When D022 TaNi3 [I4/mmm] is calculated with DFT (r2SCAN), the elastic stiffness constant C13 is 184.3 GPa, the elastic stiffness constant C33 is 355.6 GPa, the elastic stiffness constant C44 is 133.4 GPa, the ħω_p (directional average) is 4.334 eV, the Drude ħω_p (ab-plane component) is 4.477 eV and the Drude plasma frequency for light polarized along c is 4.033 eV. We ran optB88-vdW on GaBP₂ [P-4m2, no. 115] (-1% biaxial strain in the (001) plane) and found that its E(ε) − E(0) is 2.208 meV per atom and its mean biaxial stress (tension positive) is -2.216 GPa.